DFT results

Calculations on Er<sub>2</sub>Cu(SO<sub>4</sub>)<sub>2</sub>(TeO<sub>3</sub>)<sub>2</sub> [P-1, triclinic] with DFT-r2SCAN yield a constant-volume heat capacity at 50 K of 76 J/(mol K), a constant-volume heat capacity at 100 K of 176 J/(mol K), a constant-volume heat capacity at 200 K of 298 J/(mol K), a constant-volume heat capacity at 298 K of 370 J/(mol K), a constant-volume heat capacity at 600 K of 466 J/(mol K) and a constant-volume heat capacity at 1000 K of 500 J/(mol K).
Calculations on half-Heusler ZrNiSn with r²SCAN, harmonic yield an upper-to-lower edge frequency ratio of the lowest phonon band gap (r2SCAN, 1 if no gap) of 1, a vibrational zero-point energy at the r²SCAN level of 32.6 meV atom⁻¹ and a vibrational entropy S<sub>vib</sub> at 298 K (r2SCAN) of 93.6 J/(mol K).
Calculations on Cu<sub>2</sub>CdSnTeSe<sub>3</sub> [Cm, monoclinic] with r²SCAN+rVV10 yield a constant-volume heat capacity at 50 K of 84.0 J/(mol K), a constant-volume heat capacity at 100 K of 146.4 J/(mol K), a constant-volume heat capacity at 200 K of 183.2 J/(mol K), a constant-volume heat capacity at 298 K of 192.0 J/(mol K), a constant-volume heat capacity at 600 K of 197.6 J/(mol K) and a constant-volume heat capacity at 1000 K of 199.2 J/(mol K).
With DFT-r2SCAN, we obtain for Ca<sub>4</sub>Mg<sub>3</sub>In [R-3m, rhombohedral] an energy above the convex hull of 40 meV atom⁻¹, a cohesive energy E<sub>c</sub> of 2.21 eV per atom, a DOS at E<sub>F</sub> of 0.70 per eV per atom, a bare linear specific-heat coefficient γ<sub>b</sub> of 13.20 mJ/(mol K²) and a density ρ of 2.39 g cm⁻³.
Calculations on LaZrCo [P4/nmm, tetragonal] with DFT-r2SCAN yield an energy above the convex hull of 88 meV atom⁻¹, a cohesive energy E<sub>c</sub> of 4.91 eV per atom, a DOS at E<sub>F</sub> of 0.91 per eV per atom, a bare linear specific-heat coefficient γ<sub>b</sub> of 6.42 mJ/(mol K²) and a density ρ of 7.20 g cm⁻³.
With PBEsol+DMFT, we obtain for NbPS [Immm, orthorhombic] a Sommerfeld constant of 3.816 mJ/(mol K²).
Calculations on BaRhCoSb<sub>2</sub> [I-4m2, tetragonal] with PBEsol+DMFT yield a Sommerfeld constant of 30.765 mJ/(mol K²).
Calculations on Sn<sub>2</sub>SbTe<sub>4</sub> [Cmmm, orthorhombic] with r²SCAN+rVV10 yield an energy above the convex hull of 34 meV atom⁻¹, a cohesive energy E<sub>c</sub> of 3.00 eV per atom, a DOS at E<sub>F</sub> of 0.54 per eV per atom, a bare linear specific-heat coefficient γ<sub>b</sub> of 8.96 mJ/(mol K²), a density ρ of 6.25 g cm⁻³ and a ΔH<sub>f</sub> (incl. SOC) of -0.172 eV per atom.
With PBEsol+DMFT, we obtain for NiSnIn [Imma] a Sommerfeld constant of 3.720 mJ/(mol K²).
Calculations on YSiO [R-3m, rhombohedral] with DFT-r2SCAN yield a S<sub>vib</sub>(50 K) of 3.0 J/(mol K), a S<sub>vib</sub>(100 K) of 14.7 J/(mol K), a S<sub>vib</sub>(200 K) of 42.0 J/(mol K), a S<sub>vib</sub>(298 K) of 64.8 J/(mol K), a S<sub>vib</sub>(600 K) of 112.2 J/(mol K) and a S<sub>vib</sub>(1000 K) of 149.4 J/(mol K).
Calculations on ZnMn<sub>3</sub>Cr<sub>8</sub>S<sub>16</sub> [R3m, rhombohedral] with DFT-r2SCAN yield a S<sub>vib</sub>(50 K) of 36 J/(mol K), a S<sub>vib</sub>(100 K) of 160 J/(mol K), a S<sub>vib</sub>(200 K) of 451 J/(mol K), a S<sub>vib</sub>(298 K) of 680 J/(mol K), a S<sub>vib</sub>(600 K) of 1137 J/(mol K) and a S<sub>vib</sub>(1000 K) of 1487 J/(mol K).
Calculations on Mn2VO5 [C2/m] with harmonic phonons (r²SCAN+U, with PBEsol+U's Born charges) yield a ratio of upper to lower edge of the lowest phonon band gap (r2SCAN+U, 1 if no gap) of 1.24, a r2SCAN+U ZPE of 68.9 meV atom⁻¹, a lattice vibrational entropy at 298 K from r²SCAN+U harmonic phonons of 159.2 J/(mol K) and a phonon heat capacity at 298 K in the harmonic approximation (r2SCAN+U) of 150.4 J/(mol K).
With DFT-r2SCAN, we obtain for Ta<sub>2</sub>VMn [P4/mmm, tetragonal] an energy above the convex hull of 106 meV atom⁻¹, a cohesive energy E<sub>c</sub> of 5.99 eV per atom, a DOS at E<sub>F</sub> of 0.99 per eV per atom, a bare linear specific-heat coefficient γ<sub>b</sub> of 9.32 mJ/(mol K²), a density ρ of 13.02 g cm⁻³ and a ΔH<sub>f</sub> (incl. SOC) of -0.048 eV per atom.
Calculations on Mo<sub>2</sub>N [R-3m, rhombohedral] (under 8 GPa) with PBEsol+DMFT yield a Sommerfeld constant of 4.686 mJ/(mol K²).
With DFT-PBEsol, we obtain for ZrRhSi [Pnma, orthorhombic] a lowest zone-centre optic mode frequency (negative when imaginary) of 124.8 cm^-1, a coefficient of linear expansion at 300 K averaged over the three principal axes of 7.292 ppm/K, a thermodynamic Grüneisen parameter γ<sub>th</sub> at 300 K of 1.761, a heat capacity at 300 K under constant pressure of 69.57 J/(mol K) and a S_298.15 of 83.49 J/(mol K).
Calculations on Fe<sub>4</sub>CoNi [C2/m, monoclinic] with DFT-r2SCAN yield an energy above the convex hull of 29 meV atom⁻¹, a cohesive energy E<sub>c</sub> of 4.77 eV per atom, a DOS at E<sub>F</sub> of 0.73 per eV per atom, a bare linear specific-heat coefficient γ<sub>b</sub> of 10.32 mJ/(mol K²) and a density ρ of 8.16 g cm⁻³.